Crystal & Space group & Case & Method & Result \\
\hline
lead indium chloride PbIn$_{2}$Cl$_{4}$ & Pbam & - & r2SCAN+rVV10 & mean Bader basin volume (Pb) 24.1 Å³; mean Bader basin volume (In) 31.9 Å³; mean Bader basin volume (Cl) 31.4 Å³ \\
Y-Ti-Rh compound YTi$_{2}$Rh$_{3}$ & P4/mmm & - & DFT (r2SCAN) & nearest neighbours (Ti–Rh) 2.58 Å; nearest neighbours (Y–Y) 3.09 Å \\
Li$_{2}$MgTeSe$_{4}$ & Imma & - & hybrid DFT (HSE06) & calculated band gap 0.69 eV \\
YAuTe2 & Cm & - & r2SCAN+rVV10 & shear modulus 11.9 GPa; Young's modulus 31.8 GPa; Poisson ratio 0.34; density 7.75 g/cm³; hydrostatic bulk modulus 32.2 GPa; universal anisotropy index 7.0 \\
strontium manganese oxide SrMn$_{4}$O$_{8}$ & C2/m & - & r2SCAN+U & field gradient Vzz (Sr) -13.8 ×10²¹ V/m²; field gradient's asymmetry (Sr) 0.18; quadrupole coupling size (Sr) 102 MHz; highest NQR line (Sr) 16.9 MHz \\
Bi$_{2}$Ge$_{3}$O$_{9}$ & P6$_{3}$/m & - & BLYP & energy of formation -1.51 eV/atom \\
ReFe15Pt40 & P1 & - & DFT (r2SCAN) & density 17.82 g/cm³; energy above competing phases 81 meV/atom; cohesive energy 5.66 eV/atom; states at Fermi level 0.66 per eV per atom \\
indium aluminum antimonide InAlSb$_{2}$ & P-4m2 & +2% biaxial strain in the (001) plane & DFT (r2SCAN) & calculated band gap 0.85 eV \\
Al6LuY & P4/mmm, No. 123 & - & LAK & density of states within about 0.2 eV of the Fermi level 0.299 states/eV per atom \\
Ca-Ag-In compound CaAg$_{4}$In & F-43m & - & DFT (r2SCAN) & shear modulus 27.1 GPa; Young's modulus 72.6 GPa; Poisson ratio 0.34; density 7.95 g/cm³; hydrostatic bulk modulus 75.5 GPa; universal anisotropy index 0.35 \\
HfGe2 & Cmcm & +0.75% biaxial strain in the (001) plane & DFT (r2SCAN) & lowest optical phonon at the zone centre (negative if imaginary) 74.31 cm⁻¹ \\
rubidium copper fluoride Rb$_{3}$Cu$_{2}$F$_{6}$ & I4/mmm & - & r2SCAN+U & unscreened plasma energy of free electrons 1.37 eV; least unscreened plasma energy over polarisations 0.00 eV; lowest plasmon 1.05 eV; interband onset 9.65 eV; width of clear window above plasmon 8.60 eV; sunlight absorbed by an opaque piece 89 % \\